Formula	Space group	Functional	Result
Tl₇Hg₂	P-3m1	r²SCAN	volume of the unit cell 264.0 Å³; number of formula units Z 1
MgHfIrIn	F-43m	rSCAN	conventional cell volume (16 atoms) 282.3 Å³
Ba₂SSe	R-3m	r2SCAN-L	unit cell volume (hexagonal axes) 412.5 Å³; number of formula units Z 3
AtI₃	Cmc2₁	rev-vdW-DF2	conventional cell volume (Z = 4) 737.3 Å³; volume per atom 46.08 Å³
Bi₂In₂Ni₃	C2/m	MACE-MPA-0 (machine-learned potential)	unit cell volume 277.7 Å³; number of atoms in the cell 14; volume per atom 19.84 Å³
In3As2Sb	I-4m2	r²SCAN	unit cell volume 368.5 Å³; number of atoms in the cell 12; volume per atom 30.71 Å³
Ga₃Ca₃Ge₂SbO₁₄	P321	GGA-PBEsol	unit cell volume (Z = 1) 290.5 Å³
Ta9Au2	P4/nmm	r²SCAN	volume of the conventional unit cell (Z = 2) 391.6 Å³; volume per atom 17.80 Å³